HfV5CN5 [P3m1, no. 156] by RPBE -> volume of the unit cell 115.1 Å³, number of formula units Z 1
HfRe2S3Se2Te [Cm] by rev-vdW-DF2 -> unit cell volume (18 atoms) 368.1 Å³
Sr2Pt [Fm-3m, no. 225] by r2SCAN -> cell volume 397.3 Å³, number of atoms in the cell 12, volume per atom 33.11 Å³
MgPd2Zn [P4/mmm] by PBEsol -> cell volume (4 atoms) 58.42 Å³
HfNbGe2O8 [I-4m2] by PBE -> volume of the unit cell (24 atoms) 285.0 Å³, volume per atom 11.87 Å³
Sn5Ge3O8 [Imm2] by rVV10 -> unit cell volume 556.9 Å³, number of formula units Z 2
CGeSi4 [P3m1, no. 156] by r2SCAN -> conventional cell volume (6 atoms) 103.3 Å³
HgTaS2 [Pbcm, no. 57] by rev-vdW-DF2 -> unit cell volume 351.0 Å³, number of formula units Z 4
nickel bismuthide (NiBi) [Cmcm, no. 63] by PET-OMat-S (machine-learned potential) -> volume of the conventional unit cell 152.7 Å³, number of atoms in the cell 8
Er3Fe2Ge3 [Cmcm, no. 63] by PBE -> volume of the unit cell (32 atoms) 605.1 Å³, volume per atom 18.91 Å³
Zr3Sc2Zn [P4/mmm, no. 123] by PBEsol -> unit cell volume (Z = 1) 126.0 Å³
NiLiSe2S2 [P2/m, no. 10] by PBE -> unit-cell volume 109.8 Å³, number of formula units Z 1
MgCdO2 [P4/mmm, no. 123] by revPBE+D3(BJ) -> volume of the conventional unit cell 47.20 Å³, number of formula units Z 1
B3PAsSb [P3m1] by PET-OMat-S (machine-learned potential) -> conventional cell volume 88.05 Å³, number of atoms in the cell 6, volume per atom 14.68 Å³
SrFeRhAs2 [I-4m2] by PBEsol -> cell volume (Z = 2) 184.8 Å³
cryolite-type Na3DyCl6 [P2_1/c, no. 14] by PBE -> unit cell volume 526.4 Å³, number of formula units Z 2
InYO3 [P3m1] by PBE -> cell volume V (Z = 1) 66.91 Å³
Na3AuSe2 [R-3c, no. 167] by PBEsol -> unit-cell volume (hexagonal axes, Z = 6) 922.5 Å³, volume per atom 25.63 Å³
Ge2V2Te5 [P-3m1, no. 164] by PBEsol -> conventional cell volume 223.1 Å³, number of formula units Z 1, volume per atom 24.79 Å³
SrHg [Pm-3m, no. 221] by PBE -> unit-cell volume 64.94 Å³, number of atoms in the cell 2
YHf4Ru5 [P4/mmm] by r2SCAN -> unit-cell volume 173.9 Å³, number of formula units Z 1
AgHg2GaTe4 [I-42m, no. 121] by r2SCAN -> unit-cell volume (Z = 2) 528.6 Å³
LaSeBr [Pnma, no. 62] by PBE -> unit cell volume (Z = 4) 338.0 Å³, volume per atom 28.17 Å³
Hf3TaCN3 [P4/mmm] by MACE-MPA-0 (machine-learned potential) -> volume of the unit cell (8 atoms) 92.48 Å³, volume per atom 11.56 Å³
NbIr3Si2 [P4/mmm] by GAM -> conventional cell volume 82.82 Å³, number of formula units Z 1
Nb2W2Mo [C2/m] by LDA -> unit cell volume (Z = 2) 159.8 Å³
Hf2NbSnS8 [P2/m] by r2SCAN+D3(BJ) -> volume of the unit cell 261.4 Å³, number of formula units Z 1
In4Al4N2As3P3 [Cm] by PET-MAD-S 1.6 (machine-learned potential) -> volume of the conventional unit cell 670.3 Å³, number of formula units Z 2, volume per atom 20.95 Å³
BaZn2Bi2 [I4/mmm, no. 139] by BLYP -> unit-cell volume (10 atoms) 316.5 Å³
rhombohedral perovskite LAO by vdW-DF3-opt2 -> conventional cell volume (hexagonal axes) 329.6 Å³, number of formula units Z 6, volume per atom 10.99 Å³
RbPb2Br5 [I4/mcm, no. 140] by r2SCAN -> unit cell volume 1070 Å³, number of atoms in the cell 32
ZrTa2C3 [P-3m1] by PBEsol -> unit cell volume (Z = 1) 68.79 Å³